| Formula | Symmetry | System | Functional | Result | experimental value |
|---|---|---|---|---|---|
| Ru$_2$TaZr | Fm$\bar{3}$m, #225 | - | HSE | elastic constant C$_{44}$ 84.11 GPa; Poisson's ratio from the Hill-averaged bulk and shear moduli 0.350; polycrystalline longitudinal sound velocity 5.319 km s⁻¹; polycrystalline transverse sound velocity 2.556 km s⁻¹; Debye temperature derived from elastic moduli 337.7 K | - |
| Y4CGa2 | I4/mmm | - | GGA-PBEsol | elastic constant C$_{44}$ 14.44 GPa; Poisson's ratio from the Hill-averaged bulk and shear moduli 0.313; polycrystalline longitudinal sound velocity 4.641 km s⁻¹; polycrystalline transverse sound velocity 2.419 km s⁻¹; Debye temperature derived from elastic moduli 282.1 K | - |
| AlCo$_2$V | P4/mmm, #123 | - | MACE-MPA-0 (machine-learned potential) | elastic constant C$_{44}$ 104.6 GPa; Poisson's ratio from the Hill-averaged bulk and shear moduli 0.379 | - |
| CTeZr$_2$ | P6$_3$/mmc, #194 | - | PET-MAD-S 1.6 (machine-learned potential) | elastic constant C$_{44}$ 99.72 GPa; Poisson's ratio from the Hill-averaged bulk and shear moduli 0.219; polycrystalline longitudinal sound velocity 5.811 km s⁻¹; polycrystalline transverse sound velocity 3.484 km s⁻¹; Debye temperature derived from elastic moduli 436.8 K | - |
| CoNbRh$_2$ | P4/mmm, #123 | - | PET-OMat-S (machine-learned potential) | elastic constant C$_{44}$ 167.8 GPa; Poisson's ratio from the Hill-averaged bulk and shear moduli 0.257; polycrystalline longitudinal sound velocity 6.211 km s⁻¹; polycrystalline transverse sound velocity 3.550 km s⁻¹; Debye temperature derived from elastic moduli 487.5 K | - |
| CuGa$_2$Rh$_4$Zn | P4/mmm, #123 | - | PET-MAD-S 1.6 (machine-learned potential) | elastic constant C$_{44}$ 101.7 GPa; Poisson's ratio from the Hill-averaged bulk and shear moduli 0.301; polycrystalline longitudinal sound velocity 5.340 km s⁻¹; polycrystalline transverse sound velocity 2.851 km s⁻¹; Debye temperature derived from elastic moduli 400.7 K | - |
| Cu$_2$RuZr | P4/mmm, #123 | - | PET-OMat-S (machine-learned potential) | elastic constant C$_{44}$ 95.74 GPa; Poisson's ratio from the Hill-averaged bulk and shear moduli 0.307; polycrystalline longitudinal sound velocity 5.442 km s⁻¹; polycrystalline transverse sound velocity 2.869 km s⁻¹; Debye temperature derived from elastic moduli 390.3 K | - |
| AuMg$_2$Sc$_2$ | I4/mmm, #139 | - | PET-OMat-S (machine-learned potential) | elastic constant C$_{44}$ 46.23 GPa; Poisson's ratio from the Hill-averaged bulk and shear moduli 0.297; polycrystalline longitudinal sound velocity 4.109 km s⁻¹; polycrystalline transverse sound velocity 2.206 km s⁻¹; Debye temperature derived from elastic moduli 261.9 K | - |
| GaNiPdPt | P4/nmm, #129 | - | MACE-MPA-0 (machine-learned potential) | elastic constant C$_{44}$ 84.99 GPa; Poisson's ratio from the Hill-averaged bulk and shear moduli 0.353; polycrystalline longitudinal sound velocity 4.509 km s⁻¹; polycrystalline transverse sound velocity 2.146 km s⁻¹; Debye temperature derived from elastic moduli 298.9 K | - |
| InAs | P63/mmc | - | SevenNet-l3i5 (machine-learned potential) | elastic constant C$_{44}$ 5.75 GPa; Poisson's ratio from the Hill-averaged bulk and shear moduli 0.432; polycrystalline longitudinal sound velocity 3.281 km s⁻¹; polycrystalline transverse sound velocity 1.137 km s⁻¹; Debye temperature derived from elastic moduli 132.8 K | InAs (F-43m): Poisson's ratio 0.3, longitudinal speed of sound 4.2 km/s, transverse speed of sound 2.35 km/s; InAs (sphalerite, F-43m): Debye temperature 262 K (0 K) |
| Ga$_2$Ge$_2$Y | P$\bar{3}$m1, #164 | - | MACE-MPA-0 (machine-learned potential) | elastic constant C$_{44}$ 32.29 GPa; Poisson's ratio from the Hill-averaged bulk and shear moduli 0.335; polycrystalline longitudinal sound velocity 3.909 km s⁻¹; polycrystalline transverse sound velocity 1.947 km s⁻¹; Debye temperature derived from elastic moduli 234.2 K | - |
| AuCuNi$_2$Sn$_8$ | P4/mmm, #123 | 1/1 SL | MACE-MPA-0 (machine-learned potential) | elastic constant C$_{44}$ 8.33 GPa; Poisson's ratio from the Hill-averaged bulk and shear moduli 0.396; polycrystalline longitudinal sound velocity 3.412 km s⁻¹; polycrystalline transverse sound velocity 1.415 km s⁻¹; Debye temperature derived from elastic moduli 167.7 K | - |
| HgPdTi$_4$ | P4/mmm, #123 | - | SevenNet-l3i5 (machine-learned potential) | elastic constant C$_{44}$ 56.57 GPa; Poisson's ratio from the Hill-averaged bulk and shear moduli 0.409; polycrystalline longitudinal sound velocity 4.519 km s⁻¹; polycrystalline transverse sound velocity 1.772 km s⁻¹; Debye temperature derived from elastic moduli 231.7 K | - |
| CdPb$_4$Se$_2$Te$_3$ | R3m, #160 | - | GFN1-xTB (tight binding) | elastic constant C$_{44}$ 45.14 GPa; Poisson's ratio from the Hill-averaged bulk and shear moduli 0.334; polycrystalline longitudinal sound velocity 3.630 km s⁻¹; polycrystalline transverse sound velocity 1.812 km s⁻¹; Debye temperature derived from elastic moduli 199.0 K | - |
| ZrVFe3Co | R3m | - | PET-OMat-S (machine-learned potential) | elastic constant C$_{44}$ 47.17 GPa; highest Gamma-point phonon wavenumber of the calculated cell 354.3 cm-1; Poisson's ratio from the Hill-averaged bulk and shear moduli 0.324; polycrystalline longitudinal sound velocity 5.385 km s⁻¹; polycrystalline transverse sound velocity 2.748 km s⁻¹; Debye temperature derived from elastic moduli 386.8 K | - |
| Al$_6$BInN$_8$ | P3m1, #156 | - | PET-MAD-S 1.6 (machine-learned potential) | elastic constant C$_{44}$ 89.85 GPa; Poisson's ratio from the Hill-averaged bulk and shear moduli 0.325; empirical-model Hv 11.55 GPa; polycrystalline longitudinal sound velocity 8.638 km s⁻¹; polycrystalline transverse sound velocity 4.396 km s⁻¹; Debye temperature derived from elastic moduli 670.3 K | - |